Calculated properties

crystal	space group	system	method	remark	result
Ca2AsI	R-3m, rhombohedral	holes in the valence band	HSE06+SOC	-	peak thermoelectric power factor per relaxation time at 300 K 6.2 ×10¹⁰ W/(m K² s); peak thermoelectric power factor per relaxation time at 600 K 23 ×10¹⁰ W/(m K² s); peak thermoelectric power factor per relaxation time at 900 K 42 ×10¹⁰ W/(m K² s)
SrSn4Te5	Immm	electrons	HSE06+SOC	-	peak thermoelectric power factor per relaxation time at 300 K 13 ×10¹⁰ W/(m K² s); peak thermoelectric power factor per relaxation time at 600 K 50 ×10¹⁰ W/(m K² s); peak thermoelectric power factor per relaxation time at 900 K 110 ×10¹⁰ W/(m K² s)
Sb2OSe2	C2/m	electrons	r2SCAN+SOC	The undoped crystal's own electrons and holes change the coefficient by 10 μV/K or more up to 10¹⁸ per cm³ at 900 K, and the second set's often at heavier doping and lower temperature too. Those values hang on the gap, and on giving electrons and holes the same relaxation time. r2SCAN usually makes a gap too narrow. HSE06 gives these bands a gap of 1.35 eV	peak thermoelectric power factor per relaxation time at 300 K 17 ×10¹⁰ W/(m K² s); peak thermoelectric power factor per relaxation time at 600 K 31 ×10¹⁰ W/(m K² s); peak thermoelectric power factor per relaxation time at 900 K 42 ×10¹⁰ W/(m K² s)
BiPO4	P21/m	holes	HSE06+SOC	-	peak thermoelectric power factor per relaxation time at 300 K 9.9 ×10¹⁰ W/(m K² s); peak thermoelectric power factor per relaxation time at 600 K 35 ×10¹⁰ W/(m K² s); peak thermoelectric power factor per relaxation time at 900 K 64 ×10¹⁰ W/(m K² s)
NiSiTe	Pca21	holes	HSE06+SOC	-	peak thermoelectric power factor per relaxation time at 300 K 19 ×10¹⁰ W/(m K² s); peak thermoelectric power factor per relaxation time at 600 K 52 ×10¹⁰ W/(m K² s); peak thermoelectric power factor per relaxation time at 900 K 72 ×10¹⁰ W/(m K² s)
MoO3	P4/nmm, tetragonal	holes in the valence band	HSE06+SOC	-	peak thermoelectric power factor per relaxation time at 300 K 15 ×10¹⁰ W/(m K² s); peak thermoelectric power factor per relaxation time at 600 K 29 ×10¹⁰ W/(m K² s); peak thermoelectric power factor per relaxation time at 900 K 42 ×10¹⁰ W/(m K² s)
Li3VO4·8H2O	P1, triclinic	CB electrons	HSE06+SOC	The electrons are so heavy that they may hop rather than move in bands, which the calculation assumes	peak thermoelectric power factor per relaxation time at 300 K 5.4 ×10¹⁰ W/(m K² s); peak thermoelectric power factor per relaxation time at 600 K 3.9 ×10¹⁰ W/(m K² s); peak thermoelectric power factor per relaxation time at 900 K 2.9 ×10¹⁰ W/(m K² s)
Y4MgSe7	Cm, monoclinic	CB electrons	r2SCAN+SOC	The undoped crystal's own electrons and holes change the coefficient by 10 μV/K or more up to 10¹⁸ per cm³ at 900 K, and the second set's often at heavier doping and lower temperature too. Those values hang on the gap, and on giving electrons and holes the same relaxation time. r2SCAN usually makes a gap too narrow. HSE06 gives these bands a gap of 1.31 eV	peak thermoelectric power factor per relaxation time at 300 K 4.6 ×10¹⁰ W/(m K² s); peak thermoelectric power factor per relaxation time at 600 K 10 ×10¹⁰ W/(m K² s); peak thermoelectric power factor per relaxation time at 900 K 15 ×10¹⁰ W/(m K² s)
CdBe2Se3	Fdd2, orthorhombic	CB electrons	r2SCAN+SOC	-	largest ratio of power factor to scattering time at 300 K with a thermopower of at least 100 μV/K in magnitude 2.6 ×10¹⁰ W/(m K² s); largest ratio of power factor to scattering time at 600 K with a thermopower of at least 100 μV/K in magnitude 12 ×10¹⁰ W/(m K² s)
Sr2NdTaO6	P21/c	holes	HSE06	The holes are so heavy that they may hop rather than move in bands, which the calculation assumes	peak thermoelectric power factor per relaxation time at 300 K 17 ×10¹⁰ W/(m K² s); peak thermoelectric power factor per relaxation time at 600 K 21 ×10¹⁰ W/(m K² s); peak thermoelectric power factor per relaxation time at 900 K 23 ×10¹⁰ W/(m K² s)
Cd2As3I	C2/c, monoclinic	holes in the valence band	r2SCAN+SOC	The undoped crystal's own electrons and holes change the coefficient by 10 μV/K or more up to 10¹⁸ per cm³ at 900 K, and the second set's often at heavier doping and lower temperature too. Those values hang on the gap, and on giving electrons and holes the same relaxation time. r2SCAN usually makes a gap too narrow. HSE06 gives these bands a gap of 1.44 eV	largest ratio of power factor to scattering time at 300 K with a thermopower of at least 100 μV/K in magnitude 12 ×10¹⁰ W/(m K² s)
Bi2GeS4	R-3m, rhombohedral	holes in the valence band	r2SCAN+SOC	The undoped crystal's own electrons and holes change the coefficient by 10 μV/K or more up to 10¹⁸ per cm³ at 600 K and up to 10¹⁹ at 900 K, and the second set's often at heavier doping and lower temperature too. Those values hang on the gap, and on giving electrons and holes the same relaxation time. r2SCAN usually makes a gap too narrow. HSE06 gives these bands a gap of 0.73 eV	peak thermoelectric power factor per relaxation time at 300 K 34 ×10¹⁰ W/(m K² s); peak thermoelectric power factor per relaxation time at 600 K 71 ×10¹⁰ W/(m K² s); peak thermoelectric power factor per relaxation time at 900 K 82 ×10¹⁰ W/(m K² s)
Ba3Zr2TiO9	P-3m1, trigonal	holes in the valence band	HSE06+SOC	-	peak thermoelectric power factor per relaxation time at 300 K 35 ×10¹⁰ W/(m K² s); peak thermoelectric power factor per relaxation time at 600 K 60 ×10¹⁰ W/(m K² s); peak thermoelectric power factor per relaxation time at 900 K 75 ×10¹⁰ W/(m K² s)
Rh2Se3	Pbcn, orthorhombic	holes in the valence band	r2SCAN+SOC	The undoped crystal's own electrons and holes change the coefficient by 10 μV/K or more up to 10²⁰ per cm³ at 300 K, up to 10²⁰ at 600 K and up to 10²¹ at 900 K, and the second set's often at heavier doping and lower temperature too. Those values, of which some even have their sign reversed, hang on the overlap, and on giving electrons and holes the same relaxation time. r2SCAN can close a real gap. HSE06 gives these bands a gap of 0.20 eV	peak thermoelectric power factor per relaxation time at 300 K 6.1 ×10¹⁰ W/(m K² s); peak thermoelectric power factor per relaxation time at 600 K 18 ×10¹⁰ W/(m K² s); peak thermoelectric power factor per relaxation time at 900 K 24 ×10¹⁰ W/(m K² s)
InBi	P4/nmm, tetragonal	CB electrons	r2SCAN+SOC	The undoped crystal's own electrons and holes change the coefficient by 10 μV/K or more up to 10²⁰ per cm³ at 300 K, up to 10²¹ at 600 K and up to 10²¹ at 900 K, and the second set's often at heavier doping and lower temperature too. Those values, of which some even have their sign reversed, hang on the overlap, and on giving electrons and holes the same relaxation time. r2SCAN can close a real gap. HSE06 gives these bands no gap	peak thermoelectric power factor per relaxation time at 300 K 9.8 ×10¹⁰ W/(m K² s); peak thermoelectric power factor per relaxation time at 600 K 29 ×10¹⁰ W/(m K² s); peak thermoelectric power factor per relaxation time at 900 K 36 ×10¹⁰ W/(m K² s)
Sr5Mo2N7	P-1, triclinic	CB electrons	HSE06+SOC	-	peak thermoelectric power factor per relaxation time at 300 K 8.5 ×10¹⁰ W/(m K² s); peak thermoelectric power factor per relaxation time at 600 K 15 ×10¹⁰ W/(m K² s); peak thermoelectric power factor per relaxation time at 900 K 18 ×10¹⁰ W/(m K² s)
BaS2	C2/c	holes	r2SCAN+SOC	-	peak thermoelectric power factor per relaxation time at 300 K 17 ×10¹⁰ W/(m K² s); peak thermoelectric power factor per relaxation time at 600 K 33 ×10¹⁰ W/(m K² s); peak thermoelectric power factor per relaxation time at 900 K 40 ×10¹⁰ W/(m K² s)
Ag3PO4	P-43n	holes	r2SCAN+SOC	The undoped crystal's own electrons and holes change the coefficient by 10 μV/K or more up to 10¹⁸ per cm³ at 600 K and up to 10²⁰ at 900 K, and the second set's often at heavier doping and lower temperature too. Those values, of which some even have their sign reversed, hang on the gap, and on giving electrons and holes the same relaxation time. r2SCAN usually makes a gap too narrow. HSE06 gives these bands a gap of 1.76 eV	peak thermoelectric power factor per relaxation time at 300 K 18 ×10¹⁰ W/(m K² s); peak thermoelectric power factor per relaxation time at 600 K 36 ×10¹⁰ W/(m K² s); peak thermoelectric power factor per relaxation time at 900 K 42 ×10¹⁰ W/(m K² s)
BiScTe3	R3m	holes	HSE06+SOC	-	peak thermoelectric power factor per relaxation time at 300 K 4.9 ×10¹⁰ W/(m K² s); peak thermoelectric power factor per relaxation time at 600 K 15 ×10¹⁰ W/(m K² s); peak thermoelectric power factor per relaxation time at 900 K 27 ×10¹⁰ W/(m K² s)
TiO2	Pnma, orthorhombic	CB electrons	HSE06+SOC	-	peak thermoelectric power factor per relaxation time at 300 K 14 ×10¹⁰ W/(m K² s); peak thermoelectric power factor per relaxation time at 600 K 32 ×10¹⁰ W/(m K² s); peak thermoelectric power factor per relaxation time at 900 K 45 ×10¹⁰ W/(m K² s)
Y2ScAlO6	P21/c	electrons	r2SCAN+SOC	-	peak thermoelectric power factor per relaxation time at 300 K 5.0 ×10¹⁰ W/(m K² s); peak thermoelectric power factor per relaxation time at 600 K 11 ×10¹⁰ W/(m K² s); peak thermoelectric power factor per relaxation time at 900 K 15 ×10¹⁰ W/(m K² s)
Bi3Mg2Sb3O14	R-3m, rhombohedral	CB electrons	r2SCAN+SOC	-	peak thermoelectric power factor per relaxation time at 300 K 6.9 ×10¹⁰ W/(m K² s); peak thermoelectric power factor per relaxation time at 600 K 15 ×10¹⁰ W/(m K² s); peak thermoelectric power factor per relaxation time at 900 K 20 ×10¹⁰ W/(m K² s)
Sc2Pt3Si2	Pbam	holes	HSE06+SOC	-	peak thermoelectric power factor per relaxation time at 300 K 1.5 ×10¹⁰ W/(m K² s); peak thermoelectric power factor per relaxation time at 600 K 3.7 ×10¹⁰ W/(m K² s); peak thermoelectric power factor per relaxation time at 900 K 4.4 ×10¹⁰ W/(m K² s)
orthorhombic BiF3	-	holes in the valence band	r2SCAN+SOC	-	peak thermoelectric power factor per relaxation time at 300 K 17 ×10¹⁰ W/(m K² s); peak thermoelectric power factor per relaxation time at 600 K 35 ×10¹⁰ W/(m K² s); peak thermoelectric power factor per relaxation time at 900 K 47 ×10¹⁰ W/(m K² s)
SrMg2Bi2	P-3m1, trigonal	holes in the valence band	HSE06+SOC	-	peak thermoelectric power factor per relaxation time at 300 K 3.8 ×10¹⁰ W/(m K² s); peak thermoelectric power factor per relaxation time at 600 K 10 ×10¹⁰ W/(m K² s); peak thermoelectric power factor per relaxation time at 900 K 19 ×10¹⁰ W/(m K² s)
AuSn2As3	Cc, monoclinic	CB electrons	r2SCAN+SOC	The undoped crystal's own electrons and holes change the coefficient by 10 μV/K or more up to 10²⁰ per cm³ at 300 K, up to 10²⁰ at 600 K and up to 10²⁰ at 900 K, and the second set's often at heavier doping and lower temperature too. Those values hang on the overlap, and on giving electrons and holes the same relaxation time. r2SCAN can close a real gap. HSE06 gives these bands no gap	peak thermoelectric power factor per relaxation time at 300 K 10 ×10¹⁰ W/(m K² s); peak thermoelectric power factor per relaxation time at 600 K 31 ×10¹⁰ W/(m K² s); peak thermoelectric power factor per relaxation time at 900 K 50 ×10¹⁰ W/(m K² s)
ordered Cd0.5Zn0.5Te	R3m, rhombohedral	CB electrons	HSE06+SOC	-	peak thermoelectric power factor per relaxation time at 300 K 1.3 ×10¹⁰ W/(m K² s); peak thermoelectric power factor per relaxation time at 600 K 3.6 ×10¹⁰ W/(m K² s); peak thermoelectric power factor per relaxation time at 900 K 7.0 ×10¹⁰ W/(m K² s)
TlHgAsS3	Cmce, orthorhombic	holes in the valence band	HSE06+SOC	-	peak thermoelectric power factor per relaxation time at 300 K 11 ×10¹⁰ W/(m K² s); peak thermoelectric power factor per relaxation time at 600 K 24 ×10¹⁰ W/(m K² s); peak thermoelectric power factor per relaxation time at 900 K 33 ×10¹⁰ W/(m K² s)
Cd2Os(CN)6	P-31m, trigonal	holes in the valence band	HSE06+SOC	-	peak thermoelectric power factor per relaxation time at 300 K 4.0 ×10¹⁰ W/(m K² s); peak thermoelectric power factor per relaxation time at 600 K 9.0 ×10¹⁰ W/(m K² s); peak thermoelectric power factor per relaxation time at 900 K 11 ×10¹⁰ W/(m K² s)
ZnIn2Se3S	P1, triclinic	holes in the valence band	HSE06+SOC	-	largest ratio of power factor to scattering time at 300 K with a thermopower of at least 100 μV/K in magnitude 7.8 ×10¹⁰ W/(m K² s)
C10H10LiNO3	C2, monoclinic	holes in the valence band	r2SCAN+SOC	The holes are so heavy that they may hop rather than move in bands, which the calculation assumes	peak thermoelectric power factor per relaxation time at 300 K 2.4 ×10¹⁰ W/(m K² s); peak thermoelectric power factor per relaxation time at 600 K 2.7 ×10¹⁰ W/(m K² s); peak thermoelectric power factor per relaxation time at 900 K 2.4 ×10¹⁰ W/(m K² s)
YAlTeO6	P-31c, trigonal	CB electrons	r2SCAN+SOC	-	peak thermoelectric power factor per relaxation time at 300 K 9.9 ×10¹⁰ W/(m K² s); peak thermoelectric power factor per relaxation time at 600 K 22 ×10¹⁰ W/(m K² s); peak thermoelectric power factor per relaxation time at 900 K 29 ×10¹⁰ W/(m K² s)